Computed values

According to PBEsol+DMFT, ScNiAl (space group #194) has an electronic specific heat coefficient of 4.386 mJ/(mol K²).

According to PBEsol+DMFT, SrNiAgSi (space group #160) has an electronic specific heat coefficient of 5.444 mJ/(mol K²).

According to PBEsol+DMFT, Rh₆ZnPt (space group #65) has an electronic specific heat coefficient of 23.288 mJ/(mol K²).

According to PBEsol+DMFT, Ti₃TaTl₂C₂ (space group #156) (under an applied pressure of 1.5 GPa) has an electronic specific heat coefficient of 8.288 mJ/(mol K²).

At the PBEsol+DMFT level, HfZrV₂N₄ (space group #156) shows an electronic specific heat coefficient of 19.088 mJ/(mol K²).

According to PBEsol+DMFT, TiVN₂ (space group #166) (-2.25% biaxial strain parallel to (0001), zero out-of-plane strain) has an electronic specific heat coefficient of 7.884 mJ/(mol K²).

According to PBEsol+DMFT, Hf₂CrIn (space group #123) (uniaxial strain ε = +0.8% along [100]) has an electronic specific heat coefficient of 7.628 mJ/(mol K²).

According to PBEsol+DMFT, CoPd₂NiSi₄ (space group #6) has an electronic specific heat coefficient of 5.640 mJ/(mol K²).

At the PBEsol+DMFT level, TiFe₄Ir (space group #216) (uniaxial strain ε = -2.4% along [001]) shows an electronic specific heat coefficient of 109.50 mJ/(mol K²).

At the PBEsol+DMFT level, NbVCu₈ (space group #65) shows an electronic specific heat coefficient of 14.83 mJ/(mol K²).

At the PBEsol+DMFT level, HfNbP (space group #189) shows an electronic specific heat coefficient of 8.442 mJ/(mol K²).

At the PBEsol+DMFT level, PtPd₂Cd (space group #65) shows an electronic specific heat coefficient of 7.056 mJ/(mol K²).